DFT results

We ran anisotropic Eliashberg theory in r²SCAN on monoclinic Ti6N5 (C2/m) and found that its r2SCAN superconducting critical temperature from the anisotropic Eliashberg equations is 3.5 K.
We ran anisotropic Eliashberg theory in r²SCAN on Ti5NbC6 (C2/m) and found that its r2SCAN superconducting critical temperature from the anisotropic Eliashberg equations is 0.1 K.
When monoclinic HfZr5N6 (C2/m) is calculated with anisotropic Eliashberg theory in r²SCAN, the r2SCAN superconducting critical temperature from the anisotropic Eliashberg equations is 13.1 K.